Simulation summary

Crystal  Symmetry  Theory  Potassium electric field gradient (V_zz) [×10²¹ V/m²]  Quadrupole asymmetry parameter for potassium  Magnitude of e²qQ/h at the K site [MHz]  Highest pure quadrupole resonance frequency of potassium [MHz]  Silver electric field gradient (V_zz) [×10²¹ V/m²]  Quadrupole asymmetry parameter for silver
NiAgK2Br6  I4/m  r2SCAN+U+rVV10  -0.74  0.00  1.07  0.537  -2.10  0.00